Calculated properties

compound, symmetry, theory, remark, result
Cs2Zn3S4, P42/mcm, r2SCAN, -, cell volume (Z = 2) 459.9 Å³
NaZn₄As₃, "R-3m, rhombohedral", HSE06, -, cell volume (hexagonal axes) 493.8 Å³; number of atoms in the cell 24
Ta₂Nb₂GeP₇, "P1, triclinic", PBEsol, -, cell volume 190.4 Å³; number of formula units Z 1
Pt2Mo-type MoNi₂, -, PET-OMat-S (machine-learned potential), -, cell volume (Z = 2) 73.62 Å³
SrZnB2O5, C2, optB88-vdW, -, cell volume (18 atoms) 212.6 Å³
Ti₂VTeSe₄, "P1, triclinic", r2SCAN+rVV10, -, cell volume 1400 Å³; number of formula units Z 8
PdNiSi₄, "R-3m, rhombohedral", WC, -, cell volume (hexagonal axes) 265.1 Å³; number of atoms in the cell 18
Ta₂CuH₃, "P4/nmm, tetragonal", r2SCAN, -, cell volume 110.0 Å³; number of formula units Z 2
NaGeBr3, R3c, r2SCAN+rVV10, -, cell volume (hexagonal axes) 933.9 Å³; number of formula units Z 6; volume per atom 31.13 Å³
BaMnSi2O6, C2/c, r2SCAN+U, -, cell volume (Z = 4) 512.8 Å³; volume per atom 12.82 Å³
La2Ag2Zn, P4/mbm, r2SCAN, -, cell volume (10 atoms) 262.0 Å³
orthorhombic perovskite KNbO₃, -, r2SCAN, -, cell volume (Z = 2) 130.2 Å³; volume per atom 13.02 Å³
BaLaF₅, "R3m, rhombohedral", r2SCAN, -, cell volume (hexagonal axes) 321.9 Å³; number of atoms in the cell 21
gamma-Ge₃N₄, "Fd-3m, cubic", vdW-DF3-opt2, -, cell volume (56 atoms) 565.0 Å³
Zn₅S₃Se₂, "Cm, monoclinic", vdW-DF2, -, cell volume 462.9 Å³; number of formula units Z 2
Tl₂CdF₈, "C2/m, monoclinic", r2SCAN, -, cell volume (Z = 2) 333.3 Å³
Y2LiSn, P4/mmm, GAM, doubtful: it relaxed to a cell whose proportions differ from the given one's by over 8%, cell volume 104.4 Å³; number of atoms in the cell 4; volume per atom 26.09 Å³
In2VO5, Pnma, HSE06, -, cell volume 371.8 Å³; number of formula units Z 4
V, Im-3m, r2SCAN+D3(BJ), -, cell volume 26.02 Å³; number of atoms in the cell 2
Li₂CO₃, "C2/m, monoclinic", r2SCAN, -, cell volume 213.1 Å³; number of formula units Z 4; volume per atom 8.881 Å³
rutile NiF₂, -, r2SCAN+D4, -, cell volume 65.70 Å³; number of atoms in the cell 6
orthorhombic ZnSiN2, Pna21, MACE-MPA-0+D3(BJ) (machine-learned potential), -, cell volume (Z = 4) 166.3 Å³
Zr₃Se₄Te₂, "C2/m, monoclinic", r2SCAN+D3(BJ), -, cell volume (Z = 2) 497.3 Å³; volume per atom 27.63 Å³
Sr5CaSSe3Te2, Cm, SG4, -, cell volume (Z = 2) 737.1 Å³
InSbSe₂Te, "R3m, rhombohedral", LDA, -, cell volume (hexagonal axes) 399.4 Å³; number of atoms in the cell 15
Ti3CoIr2Al6, Cmmm, PBEsol, doubtful: it relaxed to a cell whose proportions differ from the given one's by over 8%, cell volume (24 atoms) 344.1 Å³; volume per atom 14.34 Å³
Pd₆MgIn, "Cmmm, orthorhombic", PET-OMAD-S (machine-learned potential), -, cell volume 245.0 Å³; number of atoms in the cell 16; volume per atom 15.31 Å³
K₃OI, "Pm-3m, cubic", r2SCAN+rVV10, -, cell volume (Z = 1) 144.7 Å³
MgLa₂GeO₆, "P4/mmm, tetragonal", SevenNet-l3i5 (machine-learned potential), -, cell volume 119.5 Å³; number of atoms in the cell 10
CsPbSnI₅, "Fmmm, orthorhombic", PET-OMAD-S (machine-learned potential), -, cell volume (64 atoms) 2495 Å³; volume per atom 38.98 Å³
Cd₃Te₂Se, "Cmc2₁, orthorhombic", PBEsol, -, cell volume 768.9 Å³; number of formula units Z 4
Y₂Ni₈GaAl, "Cmmm, orthorhombic", PET-OMat-S (machine-learned potential), -, cell volume (24 atoms) 337.7 Å³